NaSnF2Br [P21/m] was studied in HSE06, where its mean Sn–neighbor distance (4 nearest neighbors) equals 2.349 Å.